Computed values

DFT (r2SCAN) gives InGa6 (P4/nbm) a unit cell volume (14 atoms) of 274.0 Å³ and a volume per atom of 19.57 Å³.
DFT (PBEsol) predicts that Sr2RuSnO6 (P4/mmm) (remark: doubtful) has a unit cell volume of 126.1 Å³ and a number of atoms in the cell of 10.
DFT (PBEsol) predicts that LiNbRhGa (F-43m) has a unit cell volume (16 atoms) of 223.2 Å³.
DFT (PBE) gives Cs2SCl4 (P4/mmm) a unit cell volume (Z = 1) of 275.4 Å³.